According to PET-OMat-S (machine-learned potential), RbCu4S3 [P4/mmm] has a unit-cell volume (8 atoms) of 146.1 Å³.

According to r²SCAN, Cs5AuS2Se [P4/mmm] has a unit cell volume (Z = 1) of 472.6 Å³.

At the r²SCAN level, tetragonal intermetallic ZnAl5 [No. 123] shows a unit cell volume (6 atoms) of 94.20 Å³.

At the r2SCAN+rVV10 level, trigonal Al2GeTe2 [No. 156] shows a conventional cell volume (10 atoms) of 293.6 Å³ and a volume per atom of 29.36 Å³.